DFT results

| compound | symmetry | theory | hyperbolic bandwidth [eV] | avg. Im ε_inter for λ from 800 to 2500 nm |
|---|---|---|---|---|
| In₂RhMg₃ | Cmmm, no. 65 | r2SCAN meta-GGA | 0.00 | 53 |